First-principles data

D019 Fe3Ge (P6_3/mmc) / GGA-PBE / unit cell volume (Z = 2): 97.01 Å³
Ir3Si4 (C2/m) / GGA-PBEsol / unit cell volume: 213.5 Å³ / number of atoms in the cell: 14
Ga6N3PAs2 (P31m) / r2SCAN+D3(BJ)+SOC / unit cell volume: 193.2 Å³ / number of atoms in the cell: 12
In2Au3Sb5 (R3m) / r²SCAN / unit cell volume (hexagonal axes, Z = 3): 939.0 Å³
V4Mn3Mo (Im-3m) / r²SCAN (remark: doubtful) / unit cell volume (16 atoms): 218.2 Å³
LaTaSi (P4/nmm) / mBEEF / unit cell volume: 135.1 Å³ / number of atoms in the cell: 6 / volume per atom: 22.51 Å³
Li2InScSe3S (P1) / DFT-LDA / unit cell volume (Z = 1): 192.9 Å³
ScPd2Sb (Fm-3m) / r2SCAN+SOC / unit cell volume: 283.2 Å³ / number of formula units Z: 4
PdPtGe (I-4m2) / PET-OMat-S (machine-learned potential) / unit cell volume (6 atoms): 102.0 Å³
HfVO4 (Pmc2_1) / GGA-PBEsol / unit cell volume (12 atoms): 208.6 Å³
Ga5As2Bi3 (I-4m2) / r²SCAN / unit cell volume: 561.1 Å³ / number of atoms in the cell: 20
TiO2(B) (C2/m) / SevenNet-l3i5 (machine-learned potential) / unit cell volume: 293.5 Å³ / number of atoms in the cell: 24 / volume per atom: 12.23 Å³
Cd3HgS4 (Cm) / GGA-PBEsol / unit cell volume: 399.9 Å³ / number of formula units Z: 2
RhTlInPb (C222_1) / r²SCAN / unit cell volume (32 atoms): 780.2 Å³
ScGaZnO4 (R3m) / SevenNet-0+D3(BJ) (machine-learned potential) / unit cell volume (hexagonal axes): 240.6 Å³ / number of atoms in the cell: 21 / volume per atom: 11.46 Å³
Eu(OH)Cl (P6_3mc) / GGA-PBE / unit cell volume (16 atoms): 297.0 Å³